Computed values

## HfAg (space group P4/nmm)
DFT-r2SCAN results
DOS at the Fermi level (SOC included): 0.54 per eV per atom

## Tl₂PbAuBr₆ (space group P1̄)
DFT-HSE06 results
max abs(m) in Au atomic spheres: 0.34 μ_B

## Al₄₀O₆₀ glass, Cd(Al) center, ⟨…⟩ over sites
DFT-HSE06 results
remark: this method missed its lab check; a learned potential made the glass; only 2 of 6 sites gave a value
-1 → 0 charge transition level above the valence band top, atoms fixed in the relaxed structure of charge state -1: 0.32 eV
vertical CTL (-1 → 0) depth from the CBM: 5.29 eV

## lithium trihydrogen selenite (space group Pc)
r2SCAN shifted to the HSE06 gap results
refractive index n (λ → ∞): 1.77
electronic dielectric constant: 3.13
refractive index at a wavelength of 589 nm: 1.79
long-wavelength birefringence: 0.048
589 nm birefringence: 0.053
Abbe number (νd): 42